r2SCAN+U+rVV10 predicts that monoclinic Br6CrIn2Tl (P21/c, no. 14) has a Cr local moment of 2.93 Bohr magnetons.
r2SCAN meta-GGA predicts that trigonal FeGa2Rh3 (P-3m1, no. 164) has a Fe local moment of 3.37 Bohr magnetons.
r2SCAN+rVV10 predicts that rhombohedral HfPu3Rb4S8 (R-3m, no. 166) has a Pu local moment of 4.89 Bohr magnetons and a Hf local moment of 0.09 Bohr magnetons.
r2SCAN+rVV10 predicts that Y5GaBi2 (Pbam) has a Ga local moment of -0.09 Bohr magnetons and a Bi local moment of -0.04 Bohr magnetons.
r2SCAN meta-GGA predicts that Pd12PtCu3 (P4/mmm) has a Pt local moment of 0.37 Bohr magnetons.
r2SCAN+rVV10 gives trigonal I7Pa3Te (P3m1, no. 156) a Pa local moment of 1.44 Bohr magnetons and a Te local moment of -0.04 Bohr magnetons.
r2SCAN meta-GGA gives tetragonal Mn5ScV4 (P4/mmm, no. 123) a Sc local moment of -0.38 Bohr magnetons.
r2SCAN+rVV10 predicts that EuGa2I6 (R3) has a Eu local moment of 6.93 Bohr magnetons.